DFT results

We ran PBE+U on Gd2Rh3Ga9 (Cmcm) and found that its magnetic moment is 0.00 μB per formula unit. We ran r²SCAN on AgNaPO4 (Pccm) and found that its magnetic moment is 0.00 μB/formula unit. We ran r²SCAN on Pt2YCa (P4/mmm) and found that its M_tot per f.u. is 0.00 μ_B. We ran r2SCAN+rVV10 on Th2PbO5 (C2/m) and found that its M_tot per f.u. is 0.00 μ_B. When Cu2Ti3O (P4132) is calculated with GGA-PBEsol, the magnetic moment per formula unit is 0.00 μB. When V3AsTe3 (P63/m) is calculated with r²SCAN, the M_tot per f.u. is 0.00 μ_B. We ran GGA-PBEsol on Be3Co4Ti (P4/mmm) and found that its total spin moment is 0.00 μB per formula unit. We ran r2SCAN+rVV10 on VHfSe2Te2 (P-3m1) (remark: another spin order may be lower) and found that its total spin moment per formula unit is 1.25 μB.